[r²SCAN] ordered ZnGa₀.₅Al₁.₅ (P6₃/mmc): shear elastic modulus = 33.6 GPa, Young's modulus of elasticity = 89.0 GPa, Poisson's coefficient ν = 0.33, D_calc = 4.99 g/cc, bulk modulus (K) = 84.9 GPa, universal anisotropy factor AU = 0.42
[r²SCAN+rVV10] Au₂CuF₈ (P1̄): shear elastic modulus = 15.2 GPa, Young's modulus of elasticity = 40.5 GPa, Poisson's coefficient ν = 0.34, D_calc = 6.97 g/cc, bulk modulus (K) = 36.7 GPa, universal anisotropy factor AU = 4.9
[r²SCAN] Al₂B₂₈Sc (P1): shear elastic modulus = 198 GPa, Young's modulus of elasticity = 443 GPa, Poisson's coefficient ν = 0.12, D_calc = 2.73 g/cc, bulk modulus (K) = 193 GPa, universal anisotropy factor AU = 0.13
[r²SCAN] AuCuV₂ (P4mm): shear elastic modulus = 65.2 GPa, Young's modulus of elasticity = 170 GPa, Poisson's coefficient ν = 0.30, D_calc = 10.5 g/cc, bulk modulus (K) = 144 GPa, universal anisotropy factor AU = 0.77
[r²SCAN+rVV10] Ba₄F₆Li₂O₆OsSc (I4/mmm): shear elastic modulus = 70 GPa, Young's modulus of elasticity = 174 GPa
[r²SCAN] AuLa₃S₇Si (P6₃): shear elastic modulus = 34.4 GPa, Young's modulus of elasticity = 88.3 GPa, Poisson's coefficient ν = 0.28, D_calc = 5.18 g/cc, bulk modulus (K) = 67.5 GPa, universal anisotropy factor AU = 0.01
[r²SCAN] SrCaZn2In2 (P-3m1): shear elastic modulus = 33.9 GPa, Young's modulus of elasticity = 80.6 GPa, Poisson's coefficient ν = 0.19, D_calc = 5.29 g/cc, bulk modulus (K) = 41.3 GPa, universal anisotropy factor AU = 0.54
[r²SCAN] NbMo3 (Fm-3m): shear elastic modulus = 107 GPa, Young's modulus of elasticity = 280 GPa, Poisson's coefficient ν = 0.31, D_calc = 9.80 g/cc, bulk modulus (K) = 249 GPa, universal anisotropy factor AU = 0.43